Calculated properties

face-centered cubic Ir, -0.75% uniaxial strain along [111] by MGGAC => resistivity times mean free path, ρλ (in the basal plane) 3.784 10⁻¹⁶ Ω m², resistivity times mean free path, ρλ (along c) 3.835 10⁻¹⁶ Ω m²
GePPd2Sr in I4mm, No. 107 by DFT (PBEsol) => resistivity times mean free path, ρλ (in the basal plane) 16.30 10⁻¹⁶ Ω m², resistivity times mean free path, ρλ (along c) 10.28 10⁻¹⁶ Ω m², Poisson's ratio (Hill average) 0.306, longitudinal speed of sound in a polycrystal 4.709 km/s, transverse speed of sound in a polycrystal 2.487 km/s, elastic Debye temperature 314.6 K